DFT results

| Crystal | Space group | Theory | Result |
|---|---|---|---|
| Y4InGaO | Cmcm | r2SCAN meta-GGA | mean Bader basin volume (Y) 18.0 Å³; mean Bader basin volume (In) 44.3 Å³; mean Bader basin volume (Ga) 40.1 Å³; mean Bader basin volume (O) 13.3 Å³ |
| AgTeO4 | P21/c | PBEsol+U | static permittivity 20.1 |
| CaMn2O3 | P-3m1 | r2SCAN+U | energy of formation -2.39 eV/atom |
| TiRh3Al2 | P4/mmm | r2SCAN meta-GGA | interband ε2 (3 eV) 19; interband ε2 (5 eV) 9.1 |